Computed values

Within r²SCAN+U, triclinic MnTaO₄ (P-1) (at T = 300 K) is found to have a lattice thermal conductivity of 8.5 W/(m K), a lattice thermal conductivity without isotope scattering of 8.5 W/(m K), a κ_ph with boundary scattering for 100 nm grains of 5.4 W/(m K), a lattice thermal diffusivity α_L of 3.0 mm²/s, an isochoric heat capacity Cv of 2.80 MJ/(m³ K) and a heat-capacity-weighted mean anharmonic linewidth relative to frequency (%) of 1.6.
Hole carriers in orthorhombic BaGe (barium monogermanide) (Cmcm) was studied in r²SCAN + spin-orbit coupling (remark: The undoped crystal's own electrons and holes change the coefficient by 10 μV/K or more up to 10²⁰ per cm³ at 300 K, up to 10²¹ at 600 K and up to 10²¹ at 900 K, and the second set's often at heavier doping and lower temperature too. Those values, of which some even have their sign reversed, hang on the overlap, and on giving electrons and holes the same relaxation time. r2SCAN can close a real gap. HSE06 gives these bands no gap), where its thermopower S with 1e+18 carriers/cm³ at 600 K equals -13 μV/K, its thermopower S with 1e+19 carriers/cm³ at 600 K equals -13 μV/K, its thermopower S with 1e+20 carriers/cm³ at 600 K equals -10 μV/K and its thermopower S with 1e+21 carriers/cm³ at 600 K equals 14 μV/K.
C10H16Cl5Cu3N4Se2 (C2/c) was studied in r²SCAN+rVV10, where its computed energy band gap equals 0.73 eV.
orthorhombic Ti₃V₃Mo₂WCo₃ (Imm2) was studied in r²SCAN+rVV10, where its DOS near E_F (about ±0.4 eV) equals 0.701 states/eV per atom and its energy relative to the composition-weighted average of TiVMoCo and TiVWCo in their F-43m forms equals -0.217 meV atom⁻¹.
Within DFT-r2SCAN, the (001) surface of LaErS3 (P21/m) (ending in La over S, from the bulk band edges) (remark: 4f levels left out) is found to have a surface ionization potential (IP) of 4.73 eV.
Within DFT-HSE06, spinel CdCr2O4 (Fd-3m) is found to have a computed direct gap E_g^dir of 4.04 eV.
Within vdW-DF3-opt2, PtCoO₂ delafossite is found to have a DOS near E_F (about ±0.2 eV) of 0.148 states/eV per atom.
Within DFT-r2SCAN, cubic NiRuCuGe (F-43m) is found to have a reflectivity at 450 nm of 43 %, a reflectivity at 550 nm of 48 %, a reflectivity at 633 nm of 52 % and a reflectivity at 650 nm of 54 %.
monoclinic Hf₃O₃N₂ (Cm) was studied in DFT-r2SCAN, where its average electron effective mass equals 1.20 m_0.
Lu substituting for Sc (next to 4 Cu, 7 Ga and 4 Sc) in Sc3Cu2Ga3 (Cmcm) (1 in 18) was studied in DFT-HSE06, where its DOS near E_F (about ±0.4 eV) equals 0.422 states/eV per atom.
Within DFT-r2SCAN, Li2MgI4 (Cmmm) (on the lattice of Li2CdI4) is found to have a lowest q = 0 optical phonon frequency ν_opt (minus sign if imaginary) of 45.33 cm^-1, a mean electronic dielectric constant ε_∞ of 3.711 and a long-wavelength index of refraction (isotropic average) of 1.927.
La3As2O7Br (P42/mnm) was studied in DFT-r2SCAN, where its E_f equals -2.83 eV/atom.